DFT results

Formula, Symmetry, Functional, Unit-cell volume (Z = 12) [Å³], Volume per atom [Å³]
HfC, "P63/mmc, hexagonal", r2SCAN+rVV10, 297.8, 12.41